Simulation summary

- Cs2AgPdI5 (P4/mmm), start: HSE06: G₀W₀@HSE06 lowest direct HSE06+G0W0 bandgap 2.09 eV, difference between the lowest direct and fundamental band gaps (E_dir − Eg) from G₀W₀ on top of HSE06 0.75 eV
- GaAlSb2 (P3m1), start: HSE06: G₀W₀@HSE06 lowest direct HSE06+G0W0 bandgap 1.12 eV, difference between the lowest direct and fundamental band gaps (E_dir − Eg) from G₀W₀ on top of HSE06 0.00 eV
- SnCaCs2H6 (No. 99), start: HSE06: G₀W₀@HSE06 lowest direct HSE06+G0W0 bandgap 1.36 eV, difference between the lowest direct and fundamental band gaps (E_dir − Eg) from G₀W₀ on top of HSE06 0.00 eV
- Ca2K4As2Te (No. 139), start: HSE06: G₀W₀@HSE06 lowest direct HSE06+G0W0 bandgap 2.96 eV, difference between the lowest direct and fundamental band gaps (E_dir − Eg) from G₀W₀ on top of HSE06 0.20 eV
- PdK2I6 (No. 225), start: HSE06: G₀W₀@HSE06 lowest direct HSE06+G0W0 bandgap 1.06 eV, difference between the lowest direct and fundamental band gaps (E_dir − Eg) from G₀W₀ on top of HSE06 0.03 eV
- SnTl4Te3 (No. 166), start: HSE06: G₀W₀@HSE06 lowest direct HSE06+G0W0 bandgap 0.76 eV, difference between the lowest direct and fundamental band gaps (E_dir − Eg) from G₀W₀ on top of HSE06 0.39 eV
- TiH4As2O9 (No. 79), start: HSE06: G₀W₀@HSE06 lowest direct HSE06+G0W0 bandgap 7.02 eV, difference between the lowest direct and fundamental band gaps (E_dir − Eg) from G₀W₀ on top of HSE06 0.05 eV
- InCl (indium(I) chloride) (No. 62), start: HSE06: G₀W₀@HSE06 lowest direct HSE06+G0W0 bandgap 3.05 eV, difference between the lowest direct and fundamental band gaps (E_dir − Eg) from G₀W₀ on top of HSE06 0.58 eV